DFT results

Formula & Symmetry & Theory & Remark & Total magnetic moment per atom [μB/atom] \\
\hline
Tb2HfN2S2 & P21/c & r2SCAN meta-GGA & 4f moments left out & 0.00 \\
CuY2KS4 & Cmcm, no. 63 & HSE06 hybrid DFT & - & 0.00 \\
AuK3Te2 & C2/c, no. 15 & r2SCAN+rVV10 & - & 0.00 \\
LiBaIn2Cl5 & P-42m & r2SCANh & - & 0.00 \\